Simulation summary

compound; space group; system; theory; remark; result
Y2MgIr4Ga3; P-4m2; -; r²SCAN; -; states at the Fermi level 0.42 per eV per atom
SrNiF₆(112̄0) (R3̄m)/CuRhO₂(011̄2) (R3̄m); -; -; r2SCAN+rVV10; -; "work of separation 1.58 J/m²; shortest distance across 2.01 Å; interface dipole 2.57 eV"
orthorhombic Cd(NO₃)₂·4H₂O; Fdd2; -; HSE06; -; calculated band gap 5.69 eV
rhombohedral KYTe₂; R3̄m; CB electrons; r2SCAN+SOC; -; "highest power factor over relaxation time (300 K) 14 ×10¹⁰ W/(m K² s); highest power factor over relaxation time (600 K) 37 ×10¹⁰ W/(m K² s); highest power factor over relaxation time (900 K) 64 ×10¹⁰ W/(m K² s)"
triclinic NbS₂IBr; P1̄; -; rev-vdW-DF2; -; volume 26.6 Å³ per atom
tetragonal Tm₂Ni₂Sn; P4/mbm; -; r²SCAN; -; phonon energy below which half of the resistivity at 77 K lies 11 meV
Ni₃Sb deposited on Si(001); -; -; r2SCAN with HSE06 band edges; this method failed its lab check; "electron barrier 0.53 eV; hole barrier 0.59 eV"
glassy HfO₂; -; interstitial carbon atom (Cᵢ), mean over sites; HSE06; "this method failed its lab check; a learned potential made the glass"; "transition level above valence band (-2/-4) 4.08 eV; transition level below conduction band (-2/-4) 1.54 eV; transition level above valence band (+2/-2) 3.68 eV; transition level below conduction band (+2/-2) 1.94 eV; transition level above valence band (+2/-4) 3.81 eV; transition level below conduction band (+2/-4) 1.81 eV"